Calculated properties

orthorhombic FeAg2SiS4 (space group Fmm2) by r²SCAN → volume of the unit cell (32 atoms) 663.7 Å³
triclinic Si16S31 (space group P1) by r2SCAN+rVV10 → volume of the unit cell (47 atoms) 1031 Å³
rhombohedral AuSr2O2Br (space group R-3m) by r²SCAN → volume of the unit cell (hexagonal axes) 417.4 Å³, number of atoms in the cell 18, volume per atom 23.19 Å³
orthorhombic TaCr2BiO8 (space group Cmmm) by r2SCAN+U → volume of the unit cell (Z = 2) 271.7 Å³, volume per atom 11.32 Å³
orthorhombic GaNbTa (space group Fmm2) by PET-OMAD-S (machine-learned potential) → volume of the unit cell (Z = 4) 202.1 Å³
orthorhombic NiCuAg4Sb2 (space group Pmm2) by GGA-PBE → volume of the unit cell (8 atoms) 143.5 Å³, volume per atom 17.94 Å³
rhombohedral SnPd2Li2 (space group R3m) by r²SCAN → volume of the unit cell (hexagonal axes) 457.8 Å³, number of atoms in the cell 30
Ni2AuZn (space group Pmmn) by PET-OMat-S (machine-learned potential) → volume of the unit cell 105.9 Å³, number of atoms in the cell 8
tetragonal TiSrO3 (space group I4/mcm) by PET-OMat-S (machine-learned potential) → volume of the unit cell 244.7 Å³, number of formula units Z 4, volume per atom 12.24 Å³
orthorhombic AlAuAg (space group Fmm2) by EAM (force field) → volume of the unit cell 207.9 Å³, number of formula units Z 4, volume per atom 17.33 Å³
cubic Mn3Pt (space group Pm-3m) by GGA-PBEsol (remark: not the ground state) → volume of the unit cell 46.27 Å³, number of atoms in the cell 4
Al4BiSb3 (space group R3m) by r²SCAN → volume of the unit cell (hexagonal axes) 722.6 Å³, number of formula units Z 3
orthorhombic CoScC2 (space group Amm2) by MACE-MPA-0 (machine-learned potential) → volume of the unit cell 84.18 Å³, number of formula units Z 2, volume per atom 10.52 Å³
orthorhombic FeHfSi3 (space group Immm) by r²SCAN → volume of the unit cell 2272 Å³, number of atoms in the cell 160, volume per atom 14.20 Å³
YRuSi (space group P4/nmm) by HSE → volume of the unit cell 114.4 Å³, number of formula units Z 2
Cs3CeF6 (space group Fm-3m) by r2SCAN+U → volume of the unit cell 1054 Å³, number of formula units Z 4
orthorhombic Ga3As2Sb (space group C222) by GGA-PBEsol → volume of the unit cell 589.6 Å³, number of formula units Z 4
monoclinic Bi2LuS4Cl (space group C2/m) by r²SCAN → volume of the unit cell (Z = 2) 390.6 Å³
monoclinic Zn3MgSe2Te2 (space group Pm) by HSE → volume of the unit cell 215.5 Å³, number of formula units Z 1, volume per atom 26.94 Å³
cubic Ti7ScNi16O32 (space group P-43m) by HSE → volume of the unit cell (Z = 1) 581.8 Å³
GaPSiTe (space group P3m1) by PBEsol+D3(BJ) (remark: doubtful: it relaxed to a cell whose proportions differ from the given one's by over 8%) → volume of the unit cell (4 atoms) 89.77 Å³
triclinic As2Sb2S3Te3 (space group P-1) by PET-OMat-S+D3(BJ) (machine-learned potential) → volume of the unit cell 257.9 Å³, number of formula units Z 1, volume per atom 25.79 Å³
tetragonal TaLaN2O (space group P4mm) by SevenNet-l3i5+D3(BJ) (machine-learned potential) → volume of the unit cell 67.63 Å³, number of formula units Z 1
orthorhombic UBr3Cl (space group Imm2) by r2SCAN+rVV10 → volume of the unit cell (Z = 4) 592.8 Å³